Computed values

[DFT-r2SCAN] Mg2IrSi2 (space group C2/m, monoclinic): energy above hull (E_hull) = 22 meV/atom, E_coh per atom = 4.47 eV atom⁻¹, DOS at the Fermi level = 0.26 per eV per atom, bare electronic specific heat coefficient γ = 3.05 mJ/(mol K²), mass per unit volume = 5.88 g/cm³, ΔE_f with SOC = -0.483 eV atom⁻¹
[DFT-r2SCAN] CaFe2AsN (space group Cmcm, orthorhombic): energy above hull (E_hull) = 0.0 meV/atom, E_coh per atom = 4.49 eV atom⁻¹, DOS at the Fermi level = 0.06 per eV per atom, bare electronic specific heat coefficient γ = 0.75 mJ/(mol K²), mass per unit volume = 5.56 g/cm³